{"compound": "LiLa2FeO6", "space_group": "R-3", "method": "MACE-MPA-0 (machine-learned potential)", "remark": "not the ground state", "unit cell volume (hexagonal axes) [Å³]": 355.8, "number of formula units Z": 3}
{"compound": "IrPtGe₄", "space_group": "No. 123", "method": "DFT-r2SCAN", "unit cell volume [Å³]": 105.5, "number of atoms in the cell": 6}
{"compound": "barium gallate", "space_group": "No. 4", "method": "DFT-r2SCAN", "unit cell volume [Å³]": 443.5, "number of atoms in the cell": 28}
{"compound": "rock-salt CaS", "space_group": "Fm-3m", "method": "PET-MAD-S 1.6+D3(BJ) (machine-learned potential)", "unit cell volume [Å³]": 182.4, "number of formula units Z": 4, "volume per atom [Å³]": 22.79}
{"compound": "AgAlZrSe4", "space_group": "I-4", "method": "DFT-r2SCAN", "unit cell volume [Å³]": 395.9, "number of formula units Z": 2}
{"compound": "AgNCO", "space_group": "No. 63", "method": "rVV10", "unit cell volume (16 atoms) [Å³]": 244.9, "volume per atom [Å³]": 15.30}
{"compound": "antifluorite potassium selenide", "space_group": "No. 225", "method": "PET-OMAD-S (machine-learned potential)", "unit cell volume [Å³]": 441.1, "number of atoms in the cell": 12}
{"compound": "AgCuNiSn", "space_group": "R-3m", "method": "DFT-PBEsol", "unit cell volume (hexagonal axes) [Å³]": 351.4, "number of formula units Z": 6}